Simulation summary

| Crystal | Symmetry | Functional | Electron mass (along c) [m_e] | Electron mass (along b) [m_e] |
|---|---|---|---|---|
| C11H9N3O4 | P21/m | r2SCAN+rVV10 | 2.5 | 8.6 |